First-principles data

Crystal	System	Theory	Phonon thermal conductivity κph in the best heat-conducting direction at 300 K (Boltzmann transport, PBEsol functional) [W/m-K]	κl,avg (300 K, isotopically pure, BTE, PBEsol) [W/m-K]	4ph share of the total scattering rate of heat-carrying phonons in a PBEsol phonon BTE calculation at 300 K [%]	MFP above which phonons contribute half of κL at 300 K from the Boltzmann transport equation with PBEsol [nm]	κ_lat (a axis, 300 K, PBEsol BTE) [W/m-K]	κph,b (300 K, PBEsol BTE) [W/m-K]
scheelite ZrGeO4	temperature: 300	PBEsol	12.84	11.59	2.0	30.7	12.84	12.84